DFT results

formula & symmetry & system & functional & calculated band-gap energy [eV] \\
\hline
Ti$_{4}$N$_{2}$O$_{5}$ & #108 & lattice fixed to that of Zr$_{4}$N$_{2}$O$_{5}$ & DFT (r2SCAN) & 1.72 \\
anti-K2NiF4-type Ba$_{4}$As$_{2}$O & - & - & hybrid DFT (HSE06) & 1.24 \\
Y$_{3}$PdAg$_{2}$ & #123 & under 0.5 GPa & hybrid DFT (HSE06) & 0.00 \\
Se$_{7}$S$_{2}$ & #5 & - & hybrid DFT (HSE06) & 1.82 \\
FrKPo$_{2}$ & #187 & - & hybrid DFT (HSE06) & 0.63 \\
Cs$_{2}$Mn$_{3}$ScF$_{12}$ & #166 & - & hybrid DFT (HSE06) & 0.00 \\
Np$_{2}$O$_{5}$ & #15 & - & hybrid DFT (HSE06) & 3.13 \\
Ni$_{2}$SnTe$_{2}$ & - & nanosheet, two monolayers stacked with a 180° twist, tellurium above tin & PBEsol+DMFT & 0.00 \\
Al$_{4}$BAs$_{5}$ & #160 & - & hybrid DFT (HSE06) & 1.04 \\
Mn3CSb & R-3m & - & DFT (r2SCAN) & 0.00 \\
orthorhombic YAlO$_{3}$ & - & - & hybrid DFT (HSE06) & 7.44 \\
Ni$_{3}$IrPt$_{2}$ & #156 & - & DFT (r2SCAN) & 0.00 \\